crystal	space group	functional	ratio of the two largest principal plasma energies (smaller/larger)	solar absorptance of a flat surface [%]	visible light transmittance of a film 10 nm thick [%]	−ε1/ε2 at 633 nm	power reflection coefficient at 633 nm [%]	reflectance difference between polarizations at 633 nm [points]
ScIr3B2	P-62m, #189	DFT (r2SCAN)	1	51	27	0.00	48	2